| Compound | Symmetry | Case | Method | Remark | Result |
|---|---|---|---|---|---|
| Mn₃GaC | Pm3̄m, No. 221 | V(Ga)⁰, at the Ga-rich extreme | r2SCAN | - | formation energy of the unrelaxed defect 2.24 eV; net moment change 0.4 Bohr magnetons |
| LaNbO₃(TeO₃) | P1̄, No. 2 | V(O)⁰, Wyckoff position 2i (0.0, 0.1, 0.79), O-rich limit | r2SCAN | - | formation energy of the unrelaxed defect 3.77 eV; net moment change 0.0 Bohr magnetons |
| CuNiCr₄Se₈ | F4̄3m, No. 216 | V(Cu)⁰, at the Cu-rich extreme | r2SCAN | - | formation energy of the unrelaxed defect 1.04 eV; net moment change -0.6 Bohr magnetons |
| C14 MgCo₂ | P6₃/mmc, No. 194 | V(Mg)⁰, at the Mg-rich extreme | r2SCAN | - | formation energy of the unrelaxed defect 2.43 eV |
| MgRhF₆ | R3̄, No. 148 | V(Mg)⁰, at the Mg-rich extreme | r2SCAN | - | formation energy of the unrelaxed defect 10.76 eV; net moment change 2 Bohr magnetons |
| ZnAlPS | R3m, No. 160 | V(P)⁰, at the P-rich extreme | r2SCAN | - | formation energy of the unrelaxed defect 5.21 eV; net moment change 1 Bohr magnetons |
| YMgZn | P6̄2m, No. 189 | V(Y)⁰, at the Y-rich extreme | r2SCAN | - | formation energy of the unrelaxed defect 2.95 eV |
| half-Heusler TiNiSn | - | V(Sn)⁰, at the Sn-rich extreme | r2SCAN | - | formation energy of the unrelaxed defect 5.12 eV; net moment change 0.0 Bohr magnetons |
| FeSi-type RuGe | - | V(Ge)⁰, at the Ge-rich extreme | r2SCAN | ends as Ru on Ge's site beside a vacancy of Ru | formation energy of the unrelaxed defect 2.85 eV; net moment change 2 Bohr magnetons |
| HfRhPdAu | Pmmm, No. 47 | V(Pd)⁰, at the Pd-rich extreme | r2SCAN | - | formation energy of the unrelaxed defect 2.23 eV; net moment change 0.0 Bohr magnetons |
| Gd2MoO6 | C2/c | neutral Gd vacancy, site 4e at 0 0.63 0.25, Gd-rich | r2SCAN | - | formation energy of the unrelaxed defect 14.72 eV; net moment change 8 Bohr magnetons |
| AgScP₂S₆ | P3̄1c, No. 163 | V(Sc)⁰, at the Sc-rich extreme | r²SCAN+rVV10 | - | formation energy of the unrelaxed defect 8.33 eV |